DFT results

Y₂CoCuC (space group P4/mmm, #123) / DFT (r2SCAN) / imaginary dielectric function ε_2 (interband only) at 0.5 eV 53 / imaginary dielectric function ε_2 (interband only) at 0.75 eV 25 / imaginary dielectric function ε_2 (interband only) at 1 eV 20 / imaginary dielectric function ε_2 (interband only) at 1.25 eV 16 / imaginary dielectric function ε_2 (interband only) at 1.5 eV 17 / imaginary dielectric function ε_2 (interband only) at 2 eV 14
CaNiSi (space group C2/m, #12) / DFT (r2SCAN) / imaginary dielectric function ε_2 (interband only) at 3 eV 7.5 / imaginary dielectric function ε_2 (interband only) at 5 eV 5.9
Mg₃Ru₂ (space group P4₁32, #213) / DFT (r2SCAN) / imaginary dielectric function ε_2 (interband only) at 3 eV 16 / imaginary dielectric function ε_2 (interband only) at 5 eV 6.9
SrPdPt₂Si₂ (space group P-3m1, #164) / DFT (r2SCAN) / imaginary dielectric function ε_2 (interband only) at 3 eV 8.9 / imaginary dielectric function ε_2 (interband only) at 5 eV 6.4
MgRhCuIn (space group Pmmm) / DFT (r2SCAN) / imaginary dielectric function ε_2 (interband only) at 0.5 eV 40 / imaginary dielectric function ε_2 (interband only) at 0.75 eV 32 / imaginary dielectric function ε_2 (interband only) at 1 eV 21 / imaginary dielectric function ε_2 (interband only) at 1.25 eV 12 / imaginary dielectric function ε_2 (interband only) at 1.5 eV 8.1 / imaginary dielectric function ε_2 (interband only) at 2 eV 8.1
VMn₂Fe₅ (space group I4/mmm, #139) / DFT (r2SCAN) / imaginary dielectric function ε_2 (interband only) at 3 eV 19 / imaginary dielectric function ε_2 (interband only) at 5 eV 8.3
DyIrSi₃ (space group I4mm, #107) / DFT (r2SCAN) / imaginary dielectric function ε_2 (interband only) at 3 eV 18 / imaginary dielectric function ε_2 (interband only) at 5 eV 8.1
LaPd₉In₂ (space group P4/mmm, #123) / DFT (r2SCAN) / imaginary dielectric function ε_2 (interband only) at 0.5 eV 42 / imaginary dielectric function ε_2 (interband only) at 0.75 eV 48 / imaginary dielectric function ε_2 (interband only) at 1 eV 41 / imaginary dielectric function ε_2 (interband only) at 1.25 eV 27 / imaginary dielectric function ε_2 (interband only) at 1.5 eV 25 / imaginary dielectric function ε_2 (interband only) at 2 eV 23
SrMg3Pd (space group Pm-3m) / DFT (r2SCAN) / imaginary dielectric function ε_2 (interband only) at 0.5 eV 19 / imaginary dielectric function ε_2 (interband only) at 0.75 eV 7.1 / imaginary dielectric function ε_2 (interband only) at 1 eV 17 / imaginary dielectric function ε_2 (interband only) at 1.25 eV 13 / imaginary dielectric function ε_2 (interband only) at 1.5 eV 11 / imaginary dielectric function ε_2 (interband only) at 2 eV 14
ScCoIn₅ (space group P4/mmm, #123) / DFT (r2SCAN) / imaginary dielectric function ε_2 (interband only) at 0.5 eV 38 / imaginary dielectric function ε_2 (interband only) at 0.75 eV 29 / imaginary dielectric function ε_2 (interband only) at 1 eV 29 / imaginary dielectric function ε_2 (interband only) at 1.25 eV 27 / imaginary dielectric function ε_2 (interband only) at 1.5 eV 27 / imaginary dielectric function ε_2 (interband only) at 2 eV 37
Sr₂Pd₃PtBi₄ (space group P-4m2, #115) / r2SCAN+rVV10 / imaginary dielectric function ε_2 (interband only) at 3 eV 8.4 / imaginary dielectric function ε_2 (interband only) at 5 eV 7.6
HfZn₃ (space group Cmcm, #63) / DFT (r2SCAN) / imaginary dielectric function ε_2 (interband only) at 0.5 eV 39 / imaginary dielectric function ε_2 (interband only) at 0.75 eV 28 / imaginary dielectric function ε_2 (interband only) at 1 eV 26 / imaginary dielectric function ε_2 (interband only) at 1.25 eV 28 / imaginary dielectric function ε_2 (interband only) at 1.5 eV 24 / imaginary dielectric function ε_2 (interband only) at 2 eV 21
La2Ni4AlGe3 (space group P-4m2) / DFT (r2SCAN) / imaginary dielectric function ε_2 (interband only) at 3 eV 11 / imaginary dielectric function ε_2 (interband only) at 5 eV 8.7
Ca2PtAu (space group Fm-3m) / DFT (r2SCAN) / imaginary dielectric function ε_2 (interband only) at 3 eV 6.5 / imaginary dielectric function ε_2 (interband only) at 5 eV 4.1
Ca₂PdCu₄As₃ (space group P-4m2, #115) / DFT (r2SCAN) / imaginary dielectric function ε_2 (interband only) at 0.5 eV 31 / imaginary dielectric function ε_2 (interband only) at 0.75 eV 14 / imaginary dielectric function ε_2 (interband only) at 1 eV 14 / imaginary dielectric function ε_2 (interband only) at 1.25 eV 17 / imaginary dielectric function ε_2 (interband only) at 1.5 eV 18 / imaginary dielectric function ε_2 (interband only) at 2 eV 18
Sr₄Ca₃Sn₃N₂ (space group Cmmm, #65) / DFT (r2SCAN) / imaginary dielectric function ε_2 (interband only) at 0.5 eV 5.8 / imaginary dielectric function ε_2 (interband only) at 0.75 eV 4.1 / imaginary dielectric function ε_2 (interband only) at 1 eV 5.2 / imaginary dielectric function ε_2 (interband only) at 1.25 eV 7.0 / imaginary dielectric function ε_2 (interband only) at 1.5 eV 12 / imaginary dielectric function ε_2 (interband only) at 2 eV 11
La₄RhIrAu₂ (space group P2/m, #10) / DFT (r2SCAN) / imaginary dielectric function ε_2 (interband only) at 3 eV 13 / imaginary dielectric function ε_2 (interband only) at 5 eV 6.8
ScPdGe (space group Pnma, #62) / DFT (r2SCAN) / imaginary dielectric function ε_2 (interband only) at 0.5 eV 37 / imaginary dielectric function ε_2 (interband only) at 0.75 eV 20 / imaginary dielectric function ε_2 (interband only) at 1 eV 23 / imaginary dielectric function ε_2 (interband only) at 1.25 eV 27 / imaginary dielectric function ε_2 (interband only) at 1.5 eV 20 / imaginary dielectric function ε_2 (interband only) at 2 eV 16
Ti2TaIr (space group P42/mmc) / DFT (r2SCAN) / imaginary dielectric function ε_2 (interband only) at 3 eV 14 / imaginary dielectric function ε_2 (interband only) at 5 eV 12
Sr3Pd2Ag4 (space group C2/m) / DFT (r2SCAN) / imaginary dielectric function ε_2 (interband only) at 3 eV 6.6 / imaginary dielectric function ε_2 (interband only) at 5 eV 2.7
Ti2Pd4Pt (space group C2/m) / DFT (r2SCAN) / imaginary dielectric function ε_2 (interband only) at 3 eV 33 / imaginary dielectric function ε_2 (interband only) at 5 eV 6.9
Au₅Si (space group Cm, #8) / DFT (r2SCAN) / imaginary dielectric function ε_2 (interband only) at 0.5 eV 69 / imaginary dielectric function ε_2 (interband only) at 0.75 eV 75 / imaginary dielectric function ε_2 (interband only) at 1 eV 56 / imaginary dielectric function ε_2 (interband only) at 1.25 eV 36 / imaginary dielectric function ε_2 (interband only) at 1.5 eV 26 / imaginary dielectric function ε_2 (interband only) at 2 eV 21
Ti₃Nb₂Ge₃ (space group P6₃/mcm, #193) / DFT (r2SCAN) / imaginary dielectric function ε_2 (interband only) at 3 eV 12 / imaginary dielectric function ε_2 (interband only) at 5 eV 12
HfRuRhZn (space group Pmmm) / DFT (r2SCAN) / imaginary dielectric function ε_2 (interband only) at 3 eV 18 / imaginary dielectric function ε_2 (interband only) at 5 eV 13
ZnIn₁₄Sn (space group P4/mmm, #123) / DFT (r2SCAN) / imaginary dielectric function ε_2 (interband only) at 0.5 eV 105 / imaginary dielectric function ε_2 (interband only) at 0.75 eV 48 / imaginary dielectric function ε_2 (interband only) at 1 eV 35 / imaginary dielectric function ε_2 (interband only) at 1.25 eV 35 / imaginary dielectric function ε_2 (interband only) at 1.5 eV 35 / imaginary dielectric function ε_2 (interband only) at 2 eV 14
GeTe₂ (space group Ibam, #72) / r2SCAN+rVV10 / imaginary dielectric function ε_2 (interband only) at 0.5 eV 1.6 / imaginary dielectric function ε_2 (interband only) at 0.75 eV 1.8 / imaginary dielectric function ε_2 (interband only) at 1 eV 3.0 / imaginary dielectric function ε_2 (interband only) at 1.25 eV 5.9 / imaginary dielectric function ε_2 (interband only) at 1.5 eV 8.0 / imaginary dielectric function ε_2 (interband only) at 2 eV 7.5
NdNi₂P₂ (space group I4/mmm, #139) / DFT (r2SCAN) / imaginary dielectric function ε_2 (interband only) at 3 eV 10 / imaginary dielectric function ε_2 (interband only) at 5 eV 9.1
CaCuZn (space group Pnma) / DFT (r2SCAN) / imaginary dielectric function ε_2 (interband only) at 3 eV 6.1 / imaginary dielectric function ε_2 (interband only) at 5 eV 3.6
CmIr₃P (space group I4mm, #107) / DFT (r2SCAN) / imaginary dielectric function ε_2 (interband only) at 0.5 eV 49 / imaginary dielectric function ε_2 (interband only) at 0.75 eV 45 / imaginary dielectric function ε_2 (interband only) at 1 eV 54 / imaginary dielectric function ε_2 (interband only) at 1.25 eV 42 / imaginary dielectric function ε_2 (interband only) at 1.5 eV 31 / imaginary dielectric function ε_2 (interband only) at 2 eV 22
Mg₂NbPd₉ (space group P4/mmm, #123) / DFT (r2SCAN) / imaginary dielectric function ε_2 (interband only) at 3 eV 16 / imaginary dielectric function ε_2 (interband only) at 5 eV 5.6
Pd₇ZnSb₂ (space group I4/mmm, #139) / DFT (r2SCAN) / imaginary dielectric function ε_2 (interband only) at 0.5 eV 59 / imaginary dielectric function ε_2 (interband only) at 0.75 eV 31 / imaginary dielectric function ε_2 (interband only) at 1 eV 22 / imaginary dielectric function ε_2 (interband only) at 1.25 eV 25 / imaginary dielectric function ε_2 (interband only) at 1.5 eV 28 / imaginary dielectric function ε_2 (interband only) at 2 eV 18
Mg₅Pd₆Bi (space group Cmmm, #65) / DFT (r2SCAN) / imaginary dielectric function ε_2 (interband only) at 0.5 eV 94 / imaginary dielectric function ε_2 (interband only) at 0.75 eV 52 / imaginary dielectric function ε_2 (interband only) at 1 eV 33 / imaginary dielectric function ε_2 (interband only) at 1.25 eV 17 / imaginary dielectric function ε_2 (interband only) at 1.5 eV 12 / imaginary dielectric function ε_2 (interband only) at 2 eV 10